orthorhombic Sc2Se3 (001)/cubic SrTiO3 (110) interface / r²SCAN+rVV10 / work of separation: 1.33 J m-2 / closest atomic contact across the interface: 1.91 angstrom / interface dipole potential step ΔV: 0.08 eV
CuZn(110) on Mo-ended Mo2B(001) (CuAl2 structure) / r²SCAN+rVV10 / work of separation: 3.74 J m-2 / Wad (capped at 2γ_metal): 3.23 J m-2 / angle of contact: 0 ° / interfacial distance: 2.22 angstrom
Fm-3m Au(111) on Cmcm SrSn(001), fit 4 / r²SCAN+rVV10 / work of separation: 1.76 J m-2 / closest atomic contact across the interface: 2.70 angstrom / junction contact potential: 1.69 eV
Fd-3m LaNi2(110) on Pm-3m LaAlO3(110) / r²SCAN+rVV10 (remark: this method failed a lab check: work of separation) / work of separation: 1.64 J m-2
P212121 BaGeO3(001) on P-4m2 AlInAs2(001) [zincblende (100)] / r²SCAN+rVV10 / work of separation: 0.75 J m-2 / closest atomic contact across the interface: 2.17 angstrom / interface dipole potential step ΔV: -1.75 eV
hexagonal LaCu2 (10-11)/rhombohedral NaInS2 (10-14) interface / r²SCAN+rVV10 (remark: this method failed a lab check: work of separation) / work of separation: 1.40 J m-2
hexagonal NbSi2 (0001)/cubic FeNi3 (111) interface / r²SCAN+rVV10 / work of separation: 4.63 J m-2 / closest atomic contact across the interface: 2.30 angstrom / junction contact potential: -0.96 eV
hexagonal WN (10-10)/cubic AlP (110) interface / r²SCAN+rVV10 (remark: this method failed a lab check: work of separation) / work of separation: 0.65 J m-2
cubic SiGe (110)/cubic Y2O3 (110) interface / r²SCAN+rVV10 / work of separation: 1.87 J m-2 / closest atomic contact across the interface: 1.68 angstrom / interface dipole potential step ΔV: 2.57 eV
R-3m SrSn2As2(0001) on P-3m1 Co2AlSi2(01-11) / r²SCAN+rVV10 / work of separation: 1.12 J m-2 / closest atomic contact across the interface: 2.46 angstrom / junction contact potential: -0.938 eV
cubic Cs2PbCl6 (100)/rhombohedral Ga2O3 (01-12) interface / r²SCAN+rVV10 / work of separation: 0.28 J m-2 / closest atomic contact across the interface: 2.59 angstrom / interface dipole potential step ΔV: -1.53 eV
monoclinic CuAl (10-1)/rhombohedral AlF3 (0001) interface / r²SCAN+rVV10 (remark: this method failed a lab check: work of separation) / work of separation: 0.946 J m-2
tetragonal Ti2N (210)/cubic TaN (100) interface / r²SCAN+rVV10 / work of separation: 4.48 J m-2 / closest atomic contact across the interface: 1.95 angstrom / junction contact potential: 0.903 eV
Im-3m V(100) on I-43d Y2C3(100), fit 2 / r²SCAN+rVV10 / work of separation: 3.17 J m-2 / closest atomic contact across the interface: 1.93 angstrom / junction contact potential: 0.332 eV
cubic BaS (100)/cubic SrSe (100) interface, fit 2 / r²SCAN+rVV10 / work of separation: 0.335 J m-2 / closest atomic contact across the interface: 3.35 angstrom / interface dipole potential step ΔV: -0.332 eV
Fm-3m HfN(100) on R32 Ni3S2(10-11) / r²SCAN+rVV10 / work of separation: 2.20 J m-2 / closest atomic contact across the interface: 1.96 angstrom / junction contact potential: -2.53 eV
Pmmn CuTe(001) on Pnma Ir2Si(001) / r²SCAN+rVV10 / work of separation: 1.63 J m-2 / closest atomic contact across the interface: 2.57 angstrom / junction contact potential: -0.49 eV
cubic Lu2Ti2O7 (100)/cubic BN (100) interface / r²SCAN+rVV10 / work of separation: 3.16 J m-2 / closest atomic contact across the interface: 1.44 angstrom
Ag(111) on N-ended Ta2N(0001) (ε-Fe2N structure) / r²SCAN+rVV10 / work of separation: 1.33 J m-2 / Wad (capped at 2γ_metal): 1.33 J m-2 / angle of contact: 85.6 ° / interfacial distance: 1.99 angstrom
monoclinic Ga2O3 (100)/tetragonal Ba2SnO4 (001) interface / r²SCAN+rVV10 / work of separation: 0.82 J m-2 / closest atomic contact across the interface: 1.97 angstrom / interface dipole potential step ΔV: 2.48 eV
trigonal IrGe4 (10-10)/orthorhombic SrH2 (001) interface / r²SCAN+rVV10 (remark: this method failed a lab check: work of separation) / work of separation: 1.54 J m-2
cubic KCl (100)/cubic CsH (100) interface, fit 2 / r²SCAN+rVV10 / work of separation: 0.162 J m-2 / closest atomic contact across the interface: 3.02 angstrom / interface dipole potential step ΔV: 0.177 eV
trigonal Sc2C (01-11)/hexagonal AlN (10-10) interface / r²SCAN+rVV10 (remark: this method failed a lab check: work of separation) / work of separation: 2.33 J m-2
tetragonal Mo2N (001)/tetragonal LaOF (001) interface / r²SCAN+rVV10 (remark: this method failed a lab check: work of separation) / work of separation: 1.19 J m-2
Fddd Sc2Te3(001) on Fm-3m K2Te(110) / r²SCAN+rVV10 / work of separation: 0.56 J m-2 / closest atomic contact across the interface: 2.83 angstrom / interface dipole potential step ΔV: 1.05 eV
Fm-3m RbI(110) on R-3c Al2O3(01-12), fit 2 / r²SCAN+rVV10 / work of separation: 0.321 J m-2 / closest atomic contact across the interface: 2.91 angstrom / interface dipole potential step ΔV: -0.805 eV
R-3 MgPdF6(0001) on R-3m SrNiF6(11-20) / r²SCAN+rVV10 / work of separation: 0.233 J m-2 / closest atomic contact across the interface: 1.96 angstrom / interface dipole potential step ΔV: 2.57 eV
cubic TaN (100)/tetragonal CuAl2 (211) interface / r²SCAN+rVV10 / work of separation: 2.20 J m-2 / closest atomic contact across the interface: 2.56 angstrom / junction contact potential: -1.17 eV
P4/nmm LaOBr(001) on R-3m KNdTe2(10-14) / r²SCAN+rVV10 / work of separation: 0.247 J m-2 / closest atomic contact across the interface: 3.38 angstrom / interface dipole potential step ΔV: -0.0476 eV
monoclinic Zn3Mo2O9 (001)/InSe (0001) [P-6m2] interface / r²SCAN+rVV10 / work of separation: 0.32 J m-2 / closest atomic contact across the interface: 2.85 angstrom / interface dipole potential step ΔV: 0.53 eV
Pm-3n Nb3Au(100) on I4/mmm Ba4Sb2O(001) / r²SCAN+rVV10 (remark: this method failed a lab check: work of separation) / work of separation: 1.94 J m-2
P2/c LuTaO4(11-1) on P2/c InNbO4(11-1) / r²SCAN+rVV10 / work of separation: 2.53 J m-2 / closest atomic contact across the interface: 1.97 angstrom / interface dipole potential step ΔV: 0.04 eV